Task: estimate the r²SCAN result for LiNi7O8 (space group P-1).
Answer: volume 8.8 A^3/atom

Task: estimate the r²SCAN+rVV10 result for the Al2Si7C7N2(11-20) surface (space group P3m1) (against: TiO2).
Answer: surface semilocal ionization energy 5.13 eV and depth of the conduction band minimum below the vacuum level in semilocal DFT 4.55 eV

Q: What does r²SCAN+rVV10 give for CaCO3·H2O (space group P3_1)?
A: The convex hull distance ΔE_hull is 5 meV per atom, the E_coh per atom is 5.20 eV atom⁻¹ and the volumetric mass density is 2.51 g cm⁻³.

Q: What does r²SCAN give for Co5Pt4 (space group P4/mmm)?
A: The modulus of rigidity is 58 GPa and the Young's modulus of elasticity is 161 GPa.

Q: What does HSE give for Te5S (space group C2)?
A: The computed E_g^dir is 1.04 eV.

Task: estimate the r²SCAN+rVV10 result for Au2SbS2 (space group C2/m).
Answer: electric field gradient V_zz at Sb -38.0 ×10²¹ V/m², asymmetry parameter of the electric field gradient at Sb 0.31, magnitude of C_Q(Sb) 500 MHz, maximum antimony nuclear quadrupole resonance (NQR) frequency 147 MHz, electric field gradient V_zz at S -7.31 ×10²¹ V/m² and asymmetry parameter of the electric field gradient at S 0.73

Q: What does r²SCAN give for Ti2Pd2GaSb (space group Ama2) (at 2.5 GPa)?
A: The lattice parameter along the a axis is 8.517 Å, the lattice parameter b is 8.543 Å, the lattice parameter c is 12.04 Å, the volumetric mass density is 7.583 g cm⁻³, the nearest-neighbor distance averaged over all atoms is 2.557 Å and the minimum distance from Ti to its nearest neighbors is 2.462 Å.

Q: What does r²SCAN give for As substituting for Se in MgAl2Se4 (space group I-4) (1 in 20)?
A: The total magnetic moment per cell is 1 μB and the largest atomic spin magnetic moment is 0.424 μB.